Cu4La [No. 139] by r²SCAN => unit cell volume 170.1 Å³, number of atoms in the cell 10, volume per atom 17.01 Å³
Nb12TaVZr2 [No. 44] by MACE-MPA-0 (machine-learned potential) => conventional cell volume 593.3 Å³, number of atoms in the cell 32, volume per atom 18.54 Å³